Computed values

TlCu2O2(SeO4)2 (C2/m) by r²SCAN → thallium electric field gradient (V_zz) -4.18 ×10²¹ V/m², η_Q(Tl) 0.46, copper electric field gradient (V_zz) -17.0 ×10²¹ V/m², η_Q(Cu) 0.22, abs(C_Q) for Cu 90.4 MHz, highest pure quadrupole resonance frequency of copper 45.6 MHz